{"compound": "Pd4Se3S5", "space_group": "P3m1", "method": "HSE06+D3(BJ)", "unit-cell volume [Å³]": 203.9, "number of atoms in the cell": 12}
{"compound": "Tl4Nb2S11", "space_group": "P-1", "method": "HSEsol", "unit-cell volume [Å³]": 869.0, "number of formula units Z": 2, "volume per atom [Å³]": 25.56}
{"compound": "TaMo2", "space_group": "P4/nmm", "method": "DFT-PBEsol", "unit-cell volume (6 atoms) [Å³]": 96.26, "volume per atom [Å³]": 16.04}
{"compound": "Hf3NbCN3", "space_group": "Pm-3m", "method": "DFT-PBEsol", "unit-cell volume (Z = 1) [Å³]": 91.04}